hexagonal B21 W5 (P6_3/m) by DFT (PBE) => unit cell volume (52 atoms) 446.2 Å³
CrSb3SeS7 (R3m) by r2SCAN+rVV10 => unit cell volume (hexagonal axes) 815.7 Å³, number of atoms in the cell 36
orthorhombic Al1 Ni1 V1 (Cmcm) by r2SCAN meta-GGA => unit cell volume (12 atoms) 149.5 Å³, volume per atom 12.46 Å³
Nb2Rh2B3 (Cm) by r2SCAN meta-GGA => unit cell volume 318.1 Å³, number of atoms in the cell 28
monoclinic In1 Se3 Y1 (P2_1/m) by DFT (PBEsol) => unit cell volume (Z = 2) 292.8 Å³
cubic Pb4 S1 Te3 (Pm-3m) by r2SCAN meta-GGA => unit cell volume 263.0 Å³, number of formula units Z 1, volume per atom 32.88 Å³
InAlO3 (R32) by SevenNet-l3i5 (machine-learned potential) => unit cell volume (hexagonal axes, Z = 6) 327.0 Å³
orthorhombic S4 Sc2 Zr1 (Cmmm) by DFT (PBEsol) => unit cell volume (Z = 2) 266.4 Å³
PbSnO2 (P4mm) by DFT-LDA => unit cell volume (4 atoms) 70.15 Å³
tetragonal Bi2 O1 Sr4 (I4mm) by r2SCAN+rVV10 => unit cell volume (Z = 2) 437.1 Å³
tetragonal B2 Fe2 Pd1 (P4/mbm) by DFT (PBEsol) => unit cell volume (Z = 2) 93.20 Å³
rhombohedral Ge1 S10 Sb6 (R-3m) by rev-vdW-DF2 => unit cell volume (hexagonal axes) 1212 Å³, number of formula units Z 3, volume per atom 23.77 Å³
tetragonal Cr1 V3 (P4/mmm) by HSE06 hybrid DFT => unit cell volume 50.08 Å³, number of atoms in the cell 4
rock-salt PbTe (Fm-3m) by DFT-LDA => unit cell volume 256.5 Å³, number of atoms in the cell 8, volume per atom 32.06 Å³
Li2ZnSnSe4 (Pc) by HSEsol => unit cell volume 387.7 Å³, number of atoms in the cell 16
Fe4Sb3 (C2/m) by r2SCAN meta-GGA => unit cell volume 497.8 Å³, number of atoms in the cell 28, volume per atom 17.78 Å³
trigonal Cd1 Cl6 Cs1 Y1 (P312) by MACE-MPA-0 (machine-learned potential) => unit cell volume (9 atoms) 336.7 Å³
monoclinic F8 Fr2 Mg3 (C2/m) by r2SCAN meta-GGA => unit cell volume (Z = 2) 456.3 Å³
orthorhombic O3 Sr1 Zr1 (Imma) by DFT (PBEsol) => unit cell volume 275.1 Å³, number of formula units Z 4, volume per atom 13.75 Å³
half-Heusler ErPdBi by DFT (PBEsol) => unit cell volume 293.0 Å³, number of atoms in the cell 12
hexagonal Bi1 Co1 (P6_3/mmc) by DFT (PBEsol) => unit cell volume (4 atoms) 72.06 Å³, volume per atom 18.02 Å³
Sn2Pt2S6TeSe (Cm) by BEEF-vdW => unit cell volume (24 atoms) 597.4 Å³
orthorhombic Br5 In4 Tl1 (Immm) by HSE06 hybrid DFT => unit cell volume (Z = 2) 755.4 Å³
hexagonal VB2 by r2SCAN+D4 => unit cell volume (Z = 1) 23.01 Å³
cubic Se4 Tl3 V1 (I-43m) by DFT (PBEsol) => unit cell volume (16 atoms) 449.2 Å³
Au2Al (Cmc21) by PET-OMat-S (machine-learned potential) => unit cell volume (12 atoms) 210.0 Å³
trigonal Al2 Cu1 La3 O9 (P-3m1) by r2SCAN meta-GGA => unit cell volume (Z = 1) 166.1 Å³, volume per atom 11.07 Å³
Li3NiIrO5 (P-1) by PBE+U => unit cell volume (Z = 2) 186.8 Å³, volume per atom 9.340 Å³
orthorhombic Br7 Cs1 Y2 (Cmmm) by DFT (PBEsol) => unit cell volume (Z = 2) 700.9 Å³
monoclinic Sb1 Se5 Y5 (C2/m) by r2SCAN+rVV10 => unit cell volume (Z = 2) 589.4 Å³, volume per atom 26.79 Å³
orthorhombic Ag2 Cd1 Se4 Sn1 (Fmm2) by DFT (PBEsol) => unit cell volume (Z = 4) 872.1 Å³
monoclinic S3 Sc2 (C2/m) by r2SCAN meta-GGA => unit cell volume (80 atoms) 1726 Å³, volume per atom 21.57 Å³